rhombohedral TbAgO$_{2}$ (R$\bar{3}$m) was studied in HSE, where its lattice thermal conductivity along the a axis at 300 K from the Boltzmann transport equation with HSE06 equals 15.10 W/m-K, its lattice thermal conductivity along the b axis at 300 K from the Boltzmann transport equation with HSE06 equals 15.10 W/m-K, its κ$_{L}$ along c at 300 K (HSE06, phonon BTE) equals 22.12 W/m-K, its mean free path above which phonons carry half of the heat at 300 K (Boltzmann transport, HSE06) equals 131.6 nm, its average lattice thermal conductivity without isotope scattering at 300 K from the Boltzmann transport equation using HSE06 equals 17.58 W/m-K and its relative contribution of four-phonon processes to the scattering of heat-carrying modes at 300 K, from the Boltzmann transport equation with HSE06 equals 18.4 %.
Within r2SCAN+rVV10, K2Pu2SnS6 (C2/m) is found to have a Pu-site μ$_{spin}$ magnitude (incl. SOC) of 4.52 μ_B and a spin contribution to the total magnetic moment with SOC of 9.71 μB per formula unit.